As₂Li₂RbSc (P3̄m1, trigonal) by SG4 -> cell volume per atom 22.0 Å3/atom
CsNaPH (P3m1), at 2 GPa by PBEsol+D4 -> lowest q = 0 optical phonon frequency ν_opt (minus sign if imaginary) 113.7 cm^-1, ⟨ε∞⟩ 5.154, long-wavelength refractive index n∞ averaged over polarisation directions 2.270